Computed values

Within r2SCAN+rVV10 with HSE06 band edges, a Mo dopant on a Nb site (MoNb) in Au3NbTe4 in P-43m (at the chemical potential limit most favorable to the defect) is found to have a defect formation energy at the valence band maximum (q = +1) of 0.70 eV, a defect formation energy at the valence band maximum (q = 0) of 1.43 eV, a defect formation energy at the valence band maximum (q = -1) of 2.54 eV and a defect formation energy at the valence band maximum (q = -2) of 4.30 eV.

Within r2SCAN+rVV10 with HSE06 band edges, an interstitial Li atom (Li_i) in rhombohedral BiI3 (Δμ from equilibrium with the host's decomposition products) (remark: further charges may be stable) is found to have a defect formation energy at the valence band maximum (q = +1) of -1.61 eV and a defect formation energy at the valence band maximum (q = 0) of 0.85 eV.

Antisite As on the In sublattice (AsIn) in In2AlAs3 in I-4m2 (at the chemical potential limit most favorable to the defect) was studied in r2SCAN+rVV10 with HSE06 band edges, where its defect formation energy at the valence band maximum (q = +2) equals 0.61 eV, its defect formation energy at the valence band maximum (q = +1) equals 0.72 eV, its defect formation energy at the valence band maximum (q = 0) equals 1.24 eV and its defect formation energy at the valence band maximum (q = -1) equals 2.77 eV.

Within r2SCAN with HSE06 band edges, a Sn dopant on a Ga site (SnGa) in Ga2S3 in Imm2 (at the chemical potential limit most favorable to the defect) is found to have a defect formation energy at the valence band maximum (q = +1) of -0.02 eV, a defect formation energy at the valence band maximum (q = 0) of 1.43 eV and a defect formation energy at the valence band maximum (q = -1) of 2.90 eV.

A vacancy on the Sc sublattice (VSc) in Ni2Sc2O7 in Fd-3m (Δμ from equilibrium with the host's decomposition products) was studied in r2SCAN with HSE06 band edges, where its defect formation energy at the valence band maximum (q = -3) equals 8.47 eV.

Within r2SCAN with HSE06 band edges, a Tb-for-Ag substitution in silver magnesium vanadium oxide (AgMgVO4) in Pnma (in equilibrium with the host's decomposition products) (remark: further charges may be stable) is found to have a defect formation energy at the valence band maximum (q = +2) of -1.10 eV, a defect formation energy at the valence band maximum (q = +1) of 1.41 eV and a defect formation energy at the valence band maximum (q = 0) of 4.20 eV.

Within r2SCAN with HSE06 band edges, Mg on Al's site in SrAl2S4 in Fddd (site 32h at 0.08 0.3 0.25, in the growth that favours it most) (remark: further charges may be stable) is found to have a defect formation energy at the valence band maximum (q = +3) of 0.30 eV, a defect formation energy at the valence band maximum (q = +1) of 0.51 eV, a defect formation energy at the valence band maximum (q = 0) of 1.37 eV and a defect formation energy at the valence band maximum (q = -1) of 2.45 eV.

A native O interstitial (O_i) in Bi10O12(SeO4)3 in C2 (Δμ from equilibrium with the host's decomposition products) was studied in r2SCAN with HSE06 band edges (remark: further charges may be stable), where its defect formation energy at the valence band maximum (q = +1) equals 0.47 eV, its defect formation energy at the valence band maximum (q = 0) equals 1.42 eV, its defect formation energy at the valence band maximum (q = -1) equals 3.11 eV and its defect formation energy at the valence band maximum (q = -2) equals 4.37 eV.